Rh3SnB in Pm-3m; r2SCAN meta-GGA; volume of the unit cell (5 atoms) 69.55 Å³; volume per atom 13.91 Å³
HfZr2VN4 in Cmmm; MACE-MPA-0 (machine-learned potential); volume of the unit cell 182.4 Å³; number of atoms in the cell 16
Be3Mg3S5Te in P3m1; HSE06 hybrid DFT; volume of the unit cell (12 atoms) 236.4 Å³
NiFe3O6 in Cmmm; GGA-PBEsol (remark: doubtful); volume of the unit cell 185.5 Å³; number of atoms in the cell 20
Hf4InC2Te in P-6m2; r2SCAN meta-GGA; volume of the unit cell (Z = 1) 140.6 Å³; volume per atom 17.58 Å³
ordered Sc0.5In0.5N in R-3m; GGA-PBE; volume of the unit cell (hexagonal axes) 147.0 Å³; number of atoms in the cell 12
Hf2ZrTiO8 in I-4; SevenNet-0+D3(BJ) (machine-learned potential); volume of the unit cell 262.5 Å³; number of formula units Z 2
Ba5In2Sb in I4/mcm; r²SCAN+rVV10; volume of the unit cell (Z = 4) 1343 Å³; volume per atom 41.96 Å³